HSE06 gives La_Hf in amorphous HfO2 (remark: this method failed its lab check; a learned potential made the glass; the carrier often lies away from the defect) a standard deviation over sites of the transition level above valence band (0/-1) of 0.11 eV.
HSE06 predicts that the B_Ga–N_As center in GaAs (gallium monoarsenide) (remark: B_Ga–N_As(-2) has rearranged away from the named sites) has a metastable transition level above valence band (-1/-2) of 0.45 eV and a metastable transition level below conduction band (-1/-2) of 0.90 eV.
r²SCAN+U predicts that monoclinic Cu1 F8 Na2 Rh1 [C2/m, no. 12] has an energy above hull of 24 meV/atom and a density of 3.82 g/cm³.
HSE06 gives orthorhombic Ag1 Cd1 Hg1 O12 Sr2 V3 [Ibca, no. 73] a computed band gap of 3.6 eV.
r2SCAN gives trigonal C1 Dy2 N2 O2 [P-3m1, no. 164] (remark: 4f levels left out) a computed band gap of 4.4 eV.
rVV10 predicts that orthorhombic CTe2 (carbon ditelluride) [Pbcn, no. 60] (P = 2 GPa) (remark: doubtful) has an enthalpy relative to the P42/mnm structure of -53.89 meV/atom.
r²SCAN+rVV10 shifted to the HSE06 gap gives K2La2US6 [C2/m] a refractive index at long wavelengths of 2.04, an electronic permittivity of 4.15, a refractive index at 589 nm of 2.11, a birefringence at long wavelengths of 0.160, a birefringence at 589 nm of 0.188 and a Abbe number of 20.
HSE06 gives Tm_Li in rhombohedral Li2 Nb1 O6 Ta1 [R3, no. 146] (site at 0 0 0, multiplicity 3, Wyckoff letter a) (remark: further charges may be stable) an emission width at 300 K (hole capture at charge +1) of 0.71 eV.